Calculated properties

crystal	space group	functional	result
barringerite (diiron phosphide)	-	DFT-PBEsol	cell volume 96.34 Å³; number of atoms in the cell 9; volume per atom 10.71 Å³
La2ZrS5	Pnma	DFT-r2SCAN	unit cell volume 710.1 Å³; number of atoms in the cell 32; volume per atom 22.19 Å³
CoIn2	Fm-3m	DFT-PBEsol	volume of the conventional unit cell (12 atoms) 228.0 Å³; volume per atom 19.00 Å³
α-NaAlO2	R-3m	DFT (LDA)	volume of the unit cell (hexagonal axes, Z = 3) 109.9 Å³
HfWO5	Pmn21	DFT (LDA)	cell volume (14 atoms) 193.7 Å³
Ba3Co	Cmmm	DFT-HSE06	cell volume V (Z = 2) 386.0 Å³
Pd3Hf	Pm-3m	LAK	unit-cell volume (4 atoms) 66.75 Å³
Zn3Cd3S4Se2	P1	DFT-r2SCAN	unit cell volume 281.4 Å³; number of formula units Z 1; volume per atom 23.45 Å³
PtCu	P4mm	DFT-r2SCAN	unit cell volume (Z = 3) 80.53 Å³; volume per atom 13.42 Å³
Ni9SnGe2	P4/mmm	DFT-r2SCAN	cell volume (12 atoms) 138.4 Å³
CaO2	I4/mmm	DFT-r2SCAN	unit cell volume 71.94 Å³; number of atoms in the cell 6
HfNBr	Pmmn	r2SCAN+rVV10	unit cell volume (Z = 2) 126.0 Å³